When SnTe (tin telluride) (R-3m) (+1.5% biaxial strain in the (0001) plane) is calculated with optPBE-vdW, the lowest optical phonon frequency at Γ (imaginary shown as negative) is 40.77 cm⁻¹. When v_La in La6WO12 (lanthanum tungsten oxide) (R-3) is calculated with r²SCAN with HSE06 band edges, the 0–0 transition energy for electron capture starting from charge state -2 is 2.53 eV, the structural relaxation energy after a defect of charge -2 captures an electron is 0.95 eV, the ⟨ħω⟩ (e⁻ capture, initial q = -2) is 42 meV, the S (Huang–Rhys, lower bound) for e⁻ capture at q = -2 is 22.6, the classical barrier height Eb for radiationless electron capture at defect charge -2 is 0.67 eV and the luminescence band maximum for radiative capture of an electron by the defect with charge -2 is 1.59 eV.